- C6H9IS3 (P-1): r²SCAN+rVV10 shifted to the HSE06 gap static refractive index n(0) 1.88, electronic dielectric constant 3.54, index of refraction at 589 nm 1.95, long-wavelength Δn 0.301, birefringence (λ = 589 nm) 0.342, Vd 18
- ordered Cd0.125Zn0.875Se (F-43m): DFT-r2SCAN ΔHf -0.83 eV atom⁻¹
- intermetallic Y5Cu2Ag (I4/mcm): DFT-r2SCAN ΔHf -0.16 eV atom⁻¹
- tungsten iron boride (WFeB2) (Amm2): DFT-r2SCAN density of states at the Fermi level with spin-orbit coupling 0.39 per eV per atom, cohesive energy with SOC 6.41 eV atom⁻¹
- lithium tantalum nitride (LiTaN2) (I-42d): PET-MAD-S 1.6+D3(BJ) (machine-learned potential) G_VRH 43.70 GPa, Hill Young's modulus EH 112.2 GPa, elastic tensor component C11 111.0 GPa, elastic tensor component C12 59.18 GPa, elastic tensor component C13 74.48 GPa, elastic tensor component C33 162.7 GPa
- KC3O3 (Fddd): DFT-HSE06 electronic dielectric constant 3.24, refractive index n 1.80, birefringence magnitude 0.612, sub-bandgap reflectance 0.082, electronic polarizability αe 10.2 Å³ per formula unit
- lanthanum nickel gold silicide (La2Ni4AuSi3) (P-4m2): SevenNet-l3i5 (machine-learned potential) average volume per atom 16.6 Å³ per atom
- intermetallic Y5ZrAg4 (P4/mmm): DFT-r2SCAN average Bader volume per Y atom 17.9 Å^3, average Bader volume per Zr atom 35.7 Å^3, average Bader volume per Ag atom 30.3 Å^3
- C18H28Br2 (P-1): r²SCAN+rVV10 mean net atomic charge of C from Bader analysis 0.00 e, mean net atomic charge of H from Bader analysis 0.00 e, mean net atomic charge of Br from Bader analysis -0.09 e
- Ag5H4F (R-3m): DFT-HSE06 effective mass of electrons 0.11 m_0
- C12H28N6NiS2 (P-1): r²SCAN+rVV10 m*h (16° off [1−11]) 2.9 m_0, m*h (19° off [1−1−1]) 4.3 m_0, hole effective mass mh* at 20° from the (100) normal 12 m_0
- intermetallic LiZn13 (Fm-3c): DFT-r2SCAN elastic constant C11 174 GPa, elastic constant C12 33.9 GPa, elastic constant C44 43.5 GPa
- potassium platinum telluride (K2PtTe2) (Immm): r²SCAN+rVV10 elastic constant C11 93.7 GPa, elastic constant C12 20.8 GPa, elastic constant C13 10.3 GPa, elastic constant C22 42.8 GPa, elastic constant C23 13.9 GPa, elastic constant C33 44.0 GPa
- intermetallic TiRh7 (Fm-3m), -2% biaxial strain in the (110) plane: r²SCAN+SOC strain-induced change in total energy 20.64 meV atom⁻¹, mean in-plane stress (negative in compression) -12.26 GPa
- yttrium indium sulfide (YInS2) (R3m): r²SCAN+rVV10 shear elastic modulus 21.3 GPa, E 55.1 GPa, ν 0.29, mass per unit volume 4.37 g cm⁻³, bulk modulus of elasticity 44.0 GPa, universal anisotropic index 0.52
- La3Y3Si4 (Amm2): DFT-r2SCAN average volume per atom 25.6 Å³ per atom
- wurtzite zinc monosulfide (P63mc), Ru atom occupying a Zn lattice site, 1 in 18: LC-ωPBE (remark: doubtful: a missing or small moment may come from starting with too little spin, or none) calculated widest gap in the density of states around EF 3.566 eV, calculated E_gap (HOMO-LUMO) 0.000 eV, net magnetic moment of the simulation cell (spin only) 2 μB, maximum spin magnetic moment on a single atom 1.468 μB [experiment: undoped ZnS (2H, P63mc): band gap = 3.91 eV (2 K, gap at Gamma)]
- intermetallic TiNbMo (I4mm): DFT-r2SCAN average Bader volume per Ti atom 11.6 Å^3, average Bader volume per Nb atom 18.1 Å^3, average Bader volume per Mo atom 20.4 Å^3
- Na4Ga3Ge3O12(OH) (R3c), gap: HSE06, wavelength: 589, thickness: 500: r²SCAN with independent particles and HSE06's gap, where absorption reaches 1 per μm photon energy at which the absorption coefficient reaches 1 μm⁻¹ 5.13 eV
- NiSO4·H2O (C2/c): r²SCAN+U specific isochoric heat capacity cv at T = 298 K 0.722 kJ/(kg K)
- Ag2SiF6 (silver fluosilicate) (C2/m): DFT-r2SCAN static relative permittivity 6.6
- lithium niobate-type zinc metagermanate, F atom occupying an O lattice site, in the growth that favours it most: r²SCAN with HSE06 band edges (remark: further charges may be stable) energy of formation for net charge +1 with the electron chemical potential at the VBM -2.42 eV, energy of formation for net charge 0 with the electron chemical potential at the VBM 1.24 eV
- barium cobalt oxide (BaCoO2) (P3121), neutral Co vacancy, 36-atom cell: r²SCAN+rVV10 calculated E_gap (HOMO-LUMO) 0.000 eV
- ScZn2Ge (P4/mmm): DFT-r2SCAN hyperbolic spectral bandwidth Δ(ħω) 0.00 eV, absorptive part ε2 of the interband dielectric function averaged from 800 to 2500 nm 22
- SrY2GeN4 (Cmcm), free holes: HSE06 with spin–orbit coupling thermopower S with 1e+18 carriers/cm³ at 600 K 706 uV/K, thermopower S with 1e+19 carriers/cm³ at 600 K 508 uV/K, thermopower S with 1e+20 carriers/cm³ at 600 K 318 uV/K, thermopower S with 1e+21 carriers/cm³ at 600 K 150 uV/K
- VN (100) on a SrAg5 (0001) substrate, fit 2: r²SCAN+rVV10 ideal work of separation 1.42 J m⁻², shortest interatomic distance across the interface 2.34 Å, contact potential difference Φ(VN) − Φ(SrAg5) 0.0220 eV
- intermetallic Ti4TaPd3 (Pmmm): DFT-r2SCAN worst-axis resistivity scaling figure of merit ρ0 × λ 29.0 ×10⁻¹⁶ Ω m²
- amorphous GeO2, C on Ge's site: DFT-HSE06 (remark: this method failed its lab check; a learned potential made the glass; the carrier often lies away from the defect) standard deviation of the (-1/-2) trap level above EV among sites 0.49 eV, standard deviation of the (0/-2) trap level above EV among sites 0.44 eV
- tungsten chromium boride (W3Cr3B4) (Amm2): DFT-r2SCAN mean net atomic charge of W from Bader analysis 0.74 e, mean net atomic charge of Cr from Bader analysis 0.68 e, mean net atomic charge of B from Bader analysis -1.07 e
- praseodymium erbium sulfide (PrEr3S6) (P21/m): DFT-HSE06 (remark: 4f levels left out) calculated band gap Eg 1.78 eV
- AlN (10-10)/4H SiC (10-10) heterojunction, fit 2: r²SCAN+rVV10 with HSE06 band edges Ev(AlN) - Ev(SiC) -0.773 eV, Ec(AlN) - Ec(SiC) 1.73 eV
- orthorhombic lanthanum orthoborate: DFT-HSE06 electronic dielectric constant 3.40, refractive index n 1.84, birefringence magnitude 0.095, sub-bandgap reflectance 0.088, electronic polarizability αe 6.58 Å³ per formula unit [experiment: refractive index = 1.8 (at 589 nm, least principal value)]